Computed values

| Formula | Symmetry | System | measured | Functional | Entropy S at T = 298.15 K [J/(mol K)] |
|---|---|---|---|---|---|
| tetragonal Br4K2Pd | P4/mmm, #123 | - | - | PBEsol | 324.66 |
| O3-CoNaO2 | - | - | - | LDA | 57.52 |
| rhombohedral Al4C3 | - | P = 20 GPa | Al4C3 (R-3m) at ambient pressure: standard entropy = 21.26 cal/(mol K) (298 K) | PET-OMAD-S (machine-learned potential) | 79.52 |
| rhombohedral BiLiSe2 | R-3m, #166 | - | - | PET-OMAD-S (machine-learned potential) | 165.16 |
| trigonal AlIn2N3 | P3m1, #156 | - | - | PET-OMAD-S (machine-learned potential) | 115.44 |
| rhombohedral NaO2Y | R-3m, #166 | - | - | PET-OMAD-S (machine-learned potential) | 91.60 |
| Hf2ZrC3 | P-3m1 | - | - | PET-OMAD-S (machine-learned potential) | 117.84 |
| tetragonal As2BGa | P-4m2, #115 | - | - | PBEsol | 99.40 |